Calculated properties

## La4CuAu2Sb8 (space group I-42m)
r2SCAN+rVV10 results
colour CIELAB (L*): 74
colour CIELAB (a*): -3
colour CIELAB (b*): -2
colour CIELAB (C*): 3

## CuAgAu4Zn2 (space group R-3m, #166)
r²SCAN results
colour CIELAB (L*): 92
colour CIELAB (a*): 2
colour CIELAB (b*): 26
colour CIELAB (C*): 27

## V6BP2 (space group P-62m, #189)
r²SCAN results
colour CIELAB (L*): 80
colour CIELAB (a*): 2
colour CIELAB (b*): 3
colour CIELAB (C*): 4

## SrPdBi2 (space group P4/nmm, #129)
r2SCAN+rVV10 results
colour CIELAB (L*): 81
colour CIELAB (a*): -2
colour CIELAB (b*): 32
colour CIELAB (C*): 32